DFT results

With r²SCAN+D3(BJ), we obtain for ZrSnPt3Se10 (P3m1) a unit cell volume of 342.2 Å³ and a number of atoms in the cell of 15.

Calculations on Zn2SiTe4 (I-42m) with hybrid DFT (HSE06) yield a unit cell volume (Z = 2) of 430.2 Å³.

Calculations on Ni7Cu2 (P-31m) with hybrid DFT (HSE06) (remark: doubtful: the cell isn't fully relaxed) yield a unit cell volume of 105.7 Å³ and a number of formula units Z of 1.

With DFT (PBEsol), we obtain for β-MoSi2 (P6222) a unit cell volume of 119.0 Å³ and a number of atoms in the cell of 9.